[a fit to the RPA's screening (on r2SCAN's bands)] VO2F (Cc): range-separation parameter = 1.36 Å⁻¹
[a fit to the RPA's screening (on r2SCAN's bands)] Sr3Zr2Ti(BO3)6 (P-1): range-separation parameter = 1.40 Å⁻¹